r2SCAN+rVV10 gives LaInTe2 (Amm2) a theoretical bandgap energy of 0.31 eV.